B4AsP3 in Cm / r²SCAN / empirically estimated Vickers hardness: 24.91 GPa / vL (polycrystal): 10.30 km/s / vt (polycrystal): 6.759 km/s / Debye temperature from elastic wave velocities: 959.2 K